Au2ICl3 (P3112, No. 151) was studied in PET-MAD, harmonic (on a structure that the potential relaxed and DFT didn't), where its first phononic band gap edge ratio from a machine-learned interatomic potential (upper/lower, 1 when there is no gap) equals 1.22, its MLIP zero-point energy E_ZPE equals 24.0 meV/atom, its S_vib (298 K, MLIP) equals 274.8 J/(mol K) and its constant-volume heat capacity C_V at 298 K (MLIP, harmonic approximation) equals 142.8 J/(mol K). Within a learned potential, harmonic, on a structure that the potential relaxed and DFT didn't, Cs2NaBiF6 (Fm-3m) is found to have a first phononic band gap edge ratio from a machine-learned interatomic potential (upper/lower, 1 when there is no gap) of 1.12, a MLIP zero-point energy E_ZPE of 29.7 meV/atom and a S_vib (298 K, MLIP) of 383 J/(mol K). Within a learned potential, harmonic, on a structure that the potential relaxed and DFT didn't, Hf3Ir (I-42m, No. 121) is found to have a first phononic band gap edge ratio from a machine-learned interatomic potential (upper/lower, 1 when there is no gap) of 1, a MLIP zero-point energy E_ZPE of 19.5 meV/atom and a S_vib (298 K, MLIP) of 175.6 J/(mol K). Within a learned potential, harmonic, on a structure that the potential relaxed and DFT didn't, SnTeF6 (Fdd2, No. 43) is found to have a first phononic band gap edge ratio from a machine-learned interatomic potential (upper/lower, 1 when there is no gap) of 1.04, a MLIP zero-point energy E_ZPE of 45.0 meV/atom and a S_vib (298 K, MLIP) of 246.4 J/(mol K). RbBa3Bi2H (Imm2, No. 44) (element: Ba) was studied in PET-MAD, harmonic (on a structure that the potential relaxed and DFT didn't), where its first phononic band gap edge ratio from a machine-learned interatomic potential (upper/lower, 1 when there is no gap) equals 4.04, its MLIP zero-point energy E_ZPE equals 30.1 meV/atom, its S_vib (298 K, MLIP) equals 331.8 J/(mol K), its constant-volume heat capacity C_V at 298 K (MLIP, harmonic approximation) equals 158.2 J/(mol K), its average vibrational frequency of Ba from a machine-learning potential equals 67 cm-1 and its single-axis rms vibrational amplitude of barium at 298 K with a machine learning interatomic potential equals 0.133 angstrom. Mg5ScAl7Si5N18 (P1) was studied in a learned potential, harmonic, on a structure that the potential relaxed and DFT didn't, where its first phononic band gap edge ratio from a machine-learned interatomic potential (upper/lower, 1 when there is no gap) equals 1, its MLIP zero-point energy E_ZPE equals 97.8 meV/atom and its S_vib (298 K, MLIP) equals 389 J/(mol K). BaNi2Ge2 (C2/m) was studied in PET-MAD, harmonic (on a structure that the potential relaxed and DFT didn't), where its first phononic band gap edge ratio from a machine-learned interatomic potential (upper/lower, 1 when there is no gap) equals 1, its MLIP zero-point energy E_ZPE equals 29.2 meV/atom, its S_vib (298 K, MLIP) equals 180.0 J/(mol K) and its constant-volume heat capacity C_V at 298 K (MLIP, harmonic approximation) equals 117.5 J/(mol K). Within a learned potential, harmonic, on a structure that the potential relaxed and DFT didn't, NaNbSe2 (P63/mmc, No. 194) (element: Nb) is found to have a first phononic band gap edge ratio from a machine-learned interatomic potential (upper/lower, 1 when there is no gap) of 1, a MLIP zero-point energy E_ZPE of 35.0 meV/atom, a S_vib (298 K, MLIP) of 120.4 J/(mol K), an average vibrational frequency of Nb from a machine-learning potential of 214 cm-1 and a single-axis rms vibrational amplitude of niobium at 298 K with a machine learning interatomic potential of 0.066 angstrom.